When LuNiSn<sub>4</sub> (Cmmm) is calculated with r2SCAN, the bulk modulus is 74 GPa.

We ran r²SCAN+U on Fe<sub>2</sub>Pt<sub>2</sub>O<sub>7</sub> (Fd-3m) and found that its bulk modulus is 228 GPa.

When PdIn<sub>6</sub>Sn<sub>2</sub> (Amm2) is calculated with r²SCAN+rVV10, the bulk modulus is 58 GPa.

We ran r2SCAN on Sc<sub>4</sub>InSnN (Cmcm) and found that its bulk modulus is 87 GPa.

When La<sub>2</sub>Pd<sub>5</sub>Cu<sub>5</sub> (Pmmm) is calculated with r2SCAN, the bulk modulus is 126 GPa.

When carobbiite (potassium fluoride) is calculated with LAK, the bulk modulus is 42 GPa. In the lab, it shows a bulk modulus of 31.8 GPa (cubic, single crystal, 295 K, derived from single-crystal elastic constants).

We ran r2SCAN on YMg2Pd (Cmcm) and found that its bulk modulus is 64 GPa.

When RbYZnS<sub>3</sub> (Cmcm) is calculated with r²SCAN+rVV10, the bulk modulus is 34 GPa.

We ran PBEsol on Dy<sub>2</sub>MgS<sub>4</sub> (Cmc2<sub>1</sub>) and found that its bulk modulus is 76 GPa.

We ran r²SCAN+rVV10 on ordered Mg<sub>0.5</sub>Zn<sub>0.5</sub>BeS<sub>2</sub> (I-4) and found that its bulk modulus is 83 GPa.

We ran r²SCAN+rVV10 on PdPS (Pbcn) and found that its bulk modulus is 71 GPa.

When CdPbTe2 (P4/mmm) is calculated with PET-OMAD-S (machine-learned potential), the bulk modulus is 45 GPa.

We ran PBEsol on CdZn2HgTe4 (I-4) and found that its bulk modulus is 46 GPa.

When Al<sub>7</sub>C<sub>3</sub>N<sub>3</sub> (P6<sub>3</sub>mc) is calculated with r2SCAN, the bulk modulus is 184 GPa.

When Sn<sub>2</sub>TeBr<sub>2</sub> (R-3m) is calculated with r²SCAN+rVV10, the bulk modulus is 23 GPa.

We ran PBEsol on WIr8 (I4/mmm) and found that its bulk modulus is 380 GPa.

When CaIn<sub>2</sub>P<sub>2</sub> (R-3m) is calculated with r²SCAN+rVV10, the bulk modulus is 62 GPa.

We ran r2SCAN on Ti<sub>2</sub>MoFe<sub>6</sub> (P3m1) and found that its bulk modulus is 160 GPa.

We ran r2SCAN on RbIO<sub>4</sub> (rubidium periodate) (I4<sub>1</sub>/a) and found that its bulk modulus is 23 GPa.

When Ta35WN18 (Cm) is calculated with PBEsol, the bulk modulus is 305 GPa.

We ran r2SCAN on Bi2Pd(SeO3)4 (P21/c) and found that its bulk modulus is 42 GPa.

When Co3Ni5 (P2/m) is calculated with r2SCAN, the bulk modulus is 220 GPa.

When LuWN<sub>2</sub> (Pnma) is calculated with r²SCAN+rVV10, the bulk modulus is 270 GPa.

We ran r2SCAN on SrCa<sub>2</sub>Te<sub>2</sub>I<sub>2</sub> (R-3m) and found that its bulk modulus is 14 GPa.